{"compound": "CuAuF6", "space_group": "P2_1/c, #14", "method": "r2SCAN", "shear modulus [GPa]": 23.7, "Young's modulus [GPa]": 55.4, "Poisson ratio": 0.17, "density [g/cm³]": 5.78, "hydrostatic bulk modulus [GPa]": 26.5, "universal anisotropy index": 3.8}
{"compound": "LiCaYS3", "space_group": "C2/m", "method": "r2SCAN", "electron density of states mass [m_e]": 0.49, "effective density of conduction states at 300 K [per cm³]": 8.5e+18, "distance to the next conduction band [eV]": 0.86, "hole mass [m_e]": 1.1, "hole density of states mass [m_e]": 2.4, "effective density of valence states at 300 K [per cm³]": 9.2e+19}
{"compound": "I4/mmm In(110) on P6/mmm ZrB2(10-11)", "method": "r2SCAN+rVV10", "work of separation [J/m²]": 1.85, "shortest distance across [Å]": 2.31, "contact potential [eV]": -0.10}
{"compound": "Hf/InAs (110) metal-semiconductor junction", "method": "r2SCAN", "interface energy [J/m²]": -0.35}
{"compound": "Sc3.75Ti1.25Ge4", "space_group": "Pnma, #62", "system": "configurationally random alloy", "method": "r2SCAN", "remark": "The cell didn't keep the structure that is given, since it was strained by 7%, so its values are those of a distorted form", "volume [Å³ per atom]": 18.7}
{"compound": "InGa2B2N5", "space_group": "R3m, #160", "system": "1.5 GPa", "method": "HISS", "computed band gap [eV]": 3.04}
{"compound": "copper oxysulfate (Cu2O(SO4))", "space_group": "Fddd, #70", "method": "r2SCAN+U", "largest altermagnetic splitting [eV]": 0.34, "mean altermagnetic splitting [eV]": 0.067, "lead of the best altermagnetic order over the best other [meV per magnetic atom]": 3.9}
{"compound": "Sr6P3N", "space_group": "R-3, #148", "system": "hole transport", "method": "r2SCAN + spin-orbit coupling", "remark": "The undoped crystal's own electrons and holes change the coefficient by 10 μV/K or more up to 10¹⁸ per cm³ at 900 K, and the second set's often at heavier doping and lower temperature too. Those values hang on the gap, and on giving electrons and holes the same relaxation time. r2SCAN usually makes a gap too narrow; The holes are so heavy that they may hop rather than move in bands, which the calculation assumes", "Seebeck coefficient at 600 K (doping 1e+18 per cm³) [μV/K]": 728, "Seebeck coefficient at 600 K (doping 1e+19 per cm³) [μV/K]": 530, "Seebeck coefficient at 600 K (doping 1e+20 per cm³) [μV/K]": 331, "Seebeck coefficient at 600 K (doping 1e+21 per cm³) [μV/K]": 129}
{"compound": "Ta3NiC", "space_group": "Cmcm", "method": "r2SCAN", "plasma frequency [eV]": 3.49, "rms Fermi velocity [×10⁵ m/s]": 3.02, "resistivity times mean free path [×10⁻¹⁶ Ω m²]": 13.5, "lowest plasma frequency [eV]": 2.69, "highest plasma frequency [eV]": 4.60, "resistivity times mean free path along best axis [×10⁻¹⁶ Ω m²]": 8.05}
{"compound": "kyanite (Al2SiO5)", "system": "B_{Si} center, Wyckoff position 2i (0.21, 0.7, 0.07)", "method": "r2SCAN with HSE06 band edges", "remark": "further charges may be stable", "zero phonon line (electron capture at charge 0) [eV]": 5.32, "relaxation energy (electron capture at charge 0) [eV]": 1.68, "mean phonon energy (electron capture at charge 0) [meV]": 87, "lower bound on the Huang Rhys factor (electron capture at charge 0)": 19.2, "classical barrier to nonradiative capture (electron capture at charge 0) [eV]": 1.97, "emission peak if radiative (electron capture at charge 0) [eV]": 3.64}
{"compound": "GaAl(BO3)2", "space_group": "R-3", "system": "holes", "method": "HSE06 + spin-orbit coupling", "highest power factor over relaxation time (300 K) [×10¹⁰ W/(m K² s)]": 21, "highest power factor over relaxation time (600 K) [×10¹⁰ W/(m K² s)]": 49, "highest power factor over relaxation time (900 K) [×10¹⁰ W/(m K² s)]": 62}
{"compound": "ZnGaAl2", "space_group": "R3m, #160", "method": "r2SCAN+rVV10", "spin polarisation of the current, negative for the minority spin [%]": 0.00, "root-mean-square Fermi velocity [10⁵ m/s]": 14.36, "lowest plasma frequency of any direction [eV]": 10.89, "resistivity times mean free path [10⁻¹⁶ Ω m²]": 6.2, "resistivity times mean free path, along the best axis [10⁻¹⁶ Ω m²]": 6.1, "resistivity times mean free path, along the worst axis [10⁻¹⁶ Ω m²]": 6.3}